Computed values

| Formula | Symmetry | Theory | Result |
|---|---|---|---|
| In2GaAs3 | I4/mmm | PET-MAD-S 1.6 (machine-learned potential) | unit cell volume 260.4 Å³; number of formula units Z 2; volume per atom 21.70 Å³ |
| NbFe2 | Fd-3m | PET-OMat-S (machine-learned potential) | cell volume (Z = 8) 317.4 Å³; volume per atom 13.22 Å³ |
| CaPAs | P2_1/m | DFT-PBEsol | conventional cell volume (Z = 2) 125.5 Å³ |
| Rb3Sb2Cl9 | P321 | DFT (LDA) | volume of the unit cell 403.4 Å³; number of atoms in the cell 14 |
| alpha-GeS | - | rev-vdW-DF2 | volume of the conventional unit cell 166.6 Å³; number of atoms in the cell 8; volume per atom 20.82 Å³ |
| SrAu4In5 | C2/m | DFT-r2SCAN | unit-cell volume (Z = 2) 502.2 Å³ |
| Ba4Cu | Fdd2 | DFT-PBEsol | cell volume (40 atoms) 2008 Å³; volume per atom 50.20 Å³ |
| C16H14NPS2 | Pc | r2SCAN+rVV10 | cell volume V 733.7 Å³; number of formula units Z 2 |
| MgMnTa2Se6 | P3 | r2SCAN+rVV10 | unit cell volume 1306 Å³; number of atoms in the cell 60 |
| Rb2NaCrCl6 | Fm-3m | r2SCAN+U+rVV10 | cell volume (40 atoms) 1016 Å³ |
| InGa3Tl4Se8 | P3m1 | MACE-MPA-0+D3(BJ) (machine-learned potential) | unit cell volume 450.5 Å³; number of formula units Z 1 |
| Sr2YN2 | R-3m | DFT-r2SCAN | unit cell volume (hexagonal axes) 337.8 Å³; number of formula units Z 3; volume per atom 22.52 Å³ |
| PtAg | Pm-3m | DFT-PBEsol | unit-cell volume (2 atoms) 31.57 Å³; volume per atom 15.79 Å³ |
| Re2C | P6_3/mmc | DFT-r2SCAN | unit cell volume (Z = 2) 69.06 Å³ |
| Si3BC3P | P3m1 | DFT-r2SCAN | unit cell volume 85.36 Å³; number of formula units Z 1; volume per atom 10.67 Å³ |
| CoFeSe3 | Pmn2_1 | r2SCAN+rVV10 | unit cell volume 228.0 Å³; number of formula units Z 2 |
| ThOs2Ge2 | I4/mmm | r2SCAN+rVV10 | unit-cell volume 182.8 Å³; number of formula units Z 2 |
| La2Co3 | Cmce | PET-OMat-S (machine-learned potential) | unit cell volume 381.1 Å³; number of atoms in the cell 20 |
| BiNiO3 | P4mm | DFT-PBE | cell volume (5 atoms) 58.96 Å³ |
| Ti2VBi | P4/mmm | OFR2 | cell volume V (Z = 1) 69.79 Å³ |
| Sr8ZrTi6TeO24 | P-1 | r2SCANh | unit cell volume 500.0 Å³; number of formula units Z 1; volume per atom 12.50 Å³ |
| VBC | P-6m2 | DFT (LDA) | conventional cell volume (3 atoms) 21.89 Å³; volume per atom 7.295 Å³ |
| TmPt2 | Fd-3m | DFT-r2SCAN | volume of the unit cell 436.6 Å³; number of formula units Z 8 |
| NaAg2NiF6 | P21/c | r2SCAN+U | unit cell volume 254.8 Å³; number of atoms in the cell 20 |
| GaAl2BN4 | P3m1 | PET-OMAD-S (machine-learned potential) | volume of the unit cell 76.72 Å³; number of atoms in the cell 8 |
| Sc4In3GaO12 | P-1 | DFT-PBEsol | cell volume 228.0 Å³; number of formula units Z 1 |
| Ni4Zn3Al | I4/mmm | r2SCAN+rVV10 | unit-cell volume (Z = 2) 183.8 Å³ |
| alpha-CsCl | Pm-3m | r2SCAN0 | conventional cell volume (Z = 1) 70.32 Å³ |
| RbKSb2S4 | C2 | SG4 | cell volume V 495.9 Å³; number of atoms in the cell 16 |
| W2C | P-31m | DFT-PBEsol | unit cell volume (Z = 3) 111.0 Å³ |
| Ba3TmRu2O9 | P63/mmc | DFT-r2SCAN | unit cell volume (Z = 2) 430.5 Å³ |
| Cd6Zn4Se2TeS7 | Pm | MACE-MPA-0 (machine-learned potential) | cell volume V 507.6 Å³; number of formula units Z 1 |